MgMnTe4 (P21/c) was studied in r²SCAN, where its AFM–PM transition temperature T_N equals 98 K, its T_ord (mean field) equals 173 K, its Curie-Weiss temperature θ_CW equals -198 K, its bandwidth of the spin-wave dispersion equals 19 meV, its maximum magnon velocity v_max equals 11 km/s and its min. magnon speed equals 2.7 km/s.
Within r2SCAN+U, TaMo2O6 (P42nm) is found to have an AFM–PM transition temperature T_N of 147 K, a T_ord (mean field) of 274 K, a Curie-Weiss temperature θ_CW of 99 K, a bandwidth of the spin-wave dispersion of 101 meV and a maximum magnon velocity v_max of 9.9 km/s.
ZnMnSiO5 (P-1) was studied in r2SCAN+U, where its AFM–PM transition temperature T_N equals 29 K, its T_ord (mean field) equals 39 K, its Curie-Weiss temperature θ_CW equals 12 K, its bandwidth of the spin-wave dispersion equals 12 meV, its maximum magnon velocity v_max equals 2.6 km/s and its min. magnon speed equals 0.99 km/s.
Within r2SCAN+rVV10, Cs2TcCl2F4 (C2/m) is found to have an AFM–PM transition temperature T_N of 1.9 K, a T_ord (mean field) of 2.9 K, a Curie-Weiss temperature θ_CW of -3.4 K, a bandwidth of the spin-wave dispersion of 0.60 meV, a maximum magnon velocity v_max of 0.42 km/s and a min. magnon speed of 0.17 km/s.
C8H12MnN2O4S (Pmc21) was studied in r2SCAN+rVV10, where its AFM–PM transition temperature T_N equals 2.2 K, its T_ord (mean field) equals 5.5 K, its Curie-Weiss temperature θ_CW equals -8.2 K, its bandwidth of the spin-wave dispersion equals 0.65 meV, its maximum magnon velocity v_max equals 0.22 km/s and its min. magnon speed equals 0.14 km/s.
Within r2SCAN+rVV10, AuGeF6 (P-1) is found to have an AFM–PM transition temperature T_N of 3.6 K, a T_ord (mean field) of 6.4 K, a Curie-Weiss temperature θ_CW of -4.1 K, a bandwidth of the spin-wave dispersion of 3.7 meV, a maximum magnon velocity v_max of 2.2 km/s and a min. magnon speed of 0.64 km/s.
SrMnF4 (Cmcm) was studied in r2SCAN+U, where its AFM–PM transition temperature T_N equals 35 K, its T_ord (mean field) equals 89 K, its Curie-Weiss temperature θ_CW equals -92 K, its bandwidth of the spin-wave dispersion equals 9.2 meV and its maximum magnon velocity v_max equals 3.6 km/s.
Ca2CoWO6 (P21/c) was studied in r2SCAN+U, where its AFM–PM transition temperature T_N equals 21 K, its T_ord (mean field) equals 29 K, its Curie-Weiss temperature θ_CW equals -29 K, its bandwidth of the spin-wave dispersion equals 5.2 meV and its maximum magnon velocity v_max equals 3.3 km/s.
Within r2SCAN+U, Sr2ScWO6 (P21/c) is found to have an AFM–PM transition temperature T_N of 14 K, a T_ord (mean field) of 23 K, a Curie-Weiss temperature θ_CW of 14 K, a bandwidth of the spin-wave dispersion of 21 meV, a maximum magnon velocity v_max of 5.1 km/s and a min. magnon speed of 1.7 km/s.
CrSiO3 (C2/c) was studied in r2SCAN+U, where its AFM–PM transition temperature T_N equals 42 K, its T_ord (mean field) equals 154 K, its Curie-Weiss temperature θ_CW equals -157 K, its bandwidth of the spin-wave dispersion equals 23 meV, its maximum magnon velocity v_max equals 7.3 km/s and its min. magnon speed equals 1.2 km/s.